6H-ZnS / MACE-MPA-0 (machine-learned potential) / cell volume 242.7 Å³ / number of atoms in the cell 12 / volume per atom 20.23 Å³
VPa2O6 (C2/m) / DFT (r2SCAN) / cell volume 222.8 Å³ / number of formula units Z 2 / volume per atom 12.38 Å³
NiPtMoV (Pmmm) / MACE-MPA-0 (machine-learned potential) / cell volume (Z = 1) 54.84 Å³
Sc2FeGa4Sn2 (I4/mmm) / DFT (LDA) / cell volume (Z = 2) 321.1 Å³ / volume per atom 17.84 Å³
Ge2Sc2STe4 (Cm) / DFT-PBE / cell volume 499.1 Å³ / number of atoms in the cell 18 / volume per atom 27.73 Å³
AlN (F-43m) / DFT-PBEsol / cell volume 83.99 Å³ / number of formula units Z 4
Si2CGe (P6_3mc) / N12 / cell volume (Z = 2) 115.9 Å³
PbSr2B6S12 (Cc) / DFT (r2SCAN) / cell volume 1863 Å³ / number of formula units Z 4
AuZnNi8Lu2 (P-4m2) / PET-OMat-S (machine-learned potential) / cell volume 162.1 Å³ / number of atoms in the cell 12
Cd2MgO3 (Cmc2_1) / CHGNet 0.3.0 (machine-learned potential) / cell volume (Z = 4) 348.4 Å³ / volume per atom 14.52 Å³
MgTe (P6422) / DFT (r2SCAN) / cell volume 179.8 Å³ / number of atoms in the cell 6
Mg3Ba (P6_3/mmc) / mBEEF / cell volume 272.3 Å³ / number of atoms in the cell 8
KSbTe2 (R3m) / hybrid DFT (HSE06) / cell volume (hexagonal axes, 12 atoms) 429.0 Å³
Cu7KS4 (P1) / DFT (r2SCAN) / cell volume (Z = 1) 195.1 Å³
Ga3PSb2 (P3m1) / OFR2 / cell volume 152.7 Å³ / number of atoms in the cell 6 / volume per atom 25.45 Å³
CaPbHgO4 (P2/m) / DFT (r2SCAN) / cell volume 195.9 Å³ / number of atoms in the cell 14 / volume per atom 13.99 Å³
Ga2Au2MgSr (C2/m) / DFT (r2SCAN) / cell volume (12 atoms) 256.7 Å³
NpAgRbCl6 (P-31c) / r2SCAN+U / cell volume 610.9 Å³ / number of atoms in the cell 18
MoTi2Si (P4/mmm) / DFT (r2SCAN) / cell volume (4 atoms) 59.88 Å³
CuAu-I-type MnPt / optB88-vdW (remark: not the ground state) / cell volume 30.07 Å³ / number of atoms in the cell 2
BaSrTh2O6 (P21/m) / DFT (r2SCAN) / cell volume (20 atoms) 353.0 Å³
NiRuGeSi (P2_1) / DFT (r2SCAN) / cell volume 102.0 Å³ / number of formula units Z 2 / volume per atom 12.75 Å³
HfMn2Sb (I4/mmm) / DFT (r2SCAN) / cell volume 148.3 Å³ / number of formula units Z 2 / volume per atom 18.54 Å³
Cu4YCa (Immm) / DFT (r2SCAN) / cell volume (Z = 2) 225.1 Å³